Calculated properties

| crystal | symmetry | case | functional | remark | result |
|---|---|---|---|---|---|
| Au₂AlSn | R3̄m | - | r2SCAN | - | Au 5d partial density of states at the Fermi level per eV per Au atom 0.071; Al 3p partial density of states at the Fermi level per eV per Al atom 0.30; Sn 5s partial density of states at the Fermi level per eV per Sn atom 0.069; Sn 5p partial density of states at the Fermi level per eV per Sn atom 0.47 |
| Hf₄VS₈Se₂ | Cm | 2D sheet, number of layers: 1 | r2SCAN+D3(BJ) | doubtful: the reference from which the result counts may be unsound | surface EA 6.02 eV |